DFT results

## Mg2SiO4 (Fd-3m), +0.8% uniaxial strain parallel to [001]
WC results
mean electron mass: 0.38 m_e

## MgZnO2 (Cmmm), neutral O vacancy (site 2 of 2), 32-atom cell
PBEsol results
mean outward shift of the defect site's first shell of neighbours: -0.109 Å
largest shift of a host atom: 0.203 Å